Simulation summary

* Ba6YCr(BO3)6 (space group R-3): HSE06 volume of the conventional unit cell (hexagonal axes, 96 atoms) 1324 Å³
* Ba4AuPSeS (space group Pm): HSE06 unit cell volume (16 atoms) 572.3 Å³, volume per atom 35.77 Å³
* Na3ReN3 (space group P21/c): r2SCAN cell volume V 420.8 Å³, number of atoms in the cell 28
* LaY2Tl3S3TeSe2 (space group Cm): HSE06 cell volume V 717.5 Å³, number of atoms in the cell 24
* CaAgTe2 (space group P4/mmm): vdW-DF-cx cell volume V 113.4 Å³, number of formula units Z 1
* bulk Janus 3R-MoSSe: optB88-vdW conventional cell volume (hexagonal axes) 179.4 Å³, number of atoms in the cell 9
* U3Si (triuranium silicide) (space group Pm-3m): PET-OMat-S (machine-learned potential) cell volume 76.75 Å³, number of formula units Z 1, volume per atom 19.19 Å³
* PbOF (space group P-4m2): r2SCAN volume of the unit cell (Z = 2) 89.94 Å³, volume per atom 14.99 Å³
* InAlN2 (space group P3m1): PET-OMAD-S+D3(BJ) (machine-learned potential) conventional cell volume 50.72 Å³, number of formula units Z 1
* FeRhBe2 (space group Fm-3m): PBEsol unit-cell volume (Z = 4) 157.0 Å³, volume per atom 9.810 Å³
* ScTi5 (space group P-62m): TM unit-cell volume 108.7 Å³, number of atoms in the cell 6
* Ti2NbAl5 (space group Pmm2): r²SCAN+rVV10 conventional cell volume 126.9 Å³, number of formula units Z 1
* PbZn5S4Se2 (space group P3m1): PET-OMat-S (machine-learned potential) cell volume (Z = 1) 278.8 Å³
* In2Sc2Zr (space group I4/mmm): SevenNet-l3i5 (machine-learned potential) conventional cell volume 244.2 Å³, number of atoms in the cell 10
* ScInSiS (space group P3m1): PBE+D3(BJ) unit cell volume (Z = 1) 95.69 Å³
* rhombohedral Bi (space group R-3m): PBE cell volume (hexagonal axes, 6 atoms) 221.0 Å³